Calculated properties

| Crystal | Symmetry | Case | Functional | Result |
|---|---|---|---|---|
| CuNb4S8 | No. 194 | - | r2SCAN meta-GGA | energy above hull 12 meV/atom; cohesive energy 5.26 eV/atom; states at Fermi level 0.54 per eV per atom; unenhanced Sommerfeld coefficient 16.6 mJ/(mol K²); density 4.84 g/cm³ |
| Sr3Ir4Ga4 | No. 217 | - | r2SCAN meta-GGA | vibrational entropy (50 K) 59 J/(mol K); vibrational entropy (100 K) 169 J/(mol K); vibrational entropy (200 K) 329 J/(mol K); vibrational entropy (298 K) 432 J/(mol K); vibrational entropy (600 K) 619 J/(mol K); vibrational entropy (1000 K) 759 J/(mol K) |
| HoMoB4 | No. 55 | - | r2SCAN meta-GGA | vibrational entropy (50 K) 3.6 J/(mol K); vibrational entropy (100 K) 17.4 J/(mol K); vibrational entropy (200 K) 51.6 J/(mol K); vibrational entropy (298 K) 84.6 J/(mol K); vibrational entropy (600 K) 166.2 J/(mol K); vibrational entropy (1000 K) 237.0 J/(mol K) |
| TiTa2Si2 | No. 127 | - | PBEsol+DMFT | electronic heat capacity coefficient γ 3.000 mJ/(mol K²) |
| AgCu2PS4 | No. 31 | - | r2SCAN meta-GGA | density at 300 K 4.37 g/cm³; static bulk modulus 77 GPa; bulk modulus at 0 K 75 GPa; bulk modulus at 300 K 72 GPa; heat capacity at constant pressure at 300 K 180.8 J/(mol K); specific heat at 300 K 0.459 J/(g K) |
| Ru9Al | No. 187 | lattice parameters set to Ru9Co values | PBEsol+DMFT | electronic heat capacity coefficient γ 19.96 mJ/(mol K²) |
| L12 MnZn3 | - | - | r2SCAN meta-GGA | vibrational entropy (50 K) 10.8 J/(mol K); vibrational entropy (100 K) 43.6 J/(mol K); vibrational entropy (200 K) 99.2 J/(mol K); vibrational entropy (298 K) 136.0 J/(mol K); vibrational entropy (600 K) 204.0 J/(mol K); vibrational entropy (1000 K) 254.4 J/(mol K) |
| Sc2Mg3Ag2Au | P-4m2 | - | r2SCAN meta-GGA | energy above hull 42 meV/atom; cohesive energy 3.14 eV/atom; states at Fermi level 0.52 per eV per atom; unenhanced Sommerfeld coefficient 9.84 mJ/(mol K²); density 6.16 g/cm³; formation energy with spin-orbit coupling -0.353 eV/atom |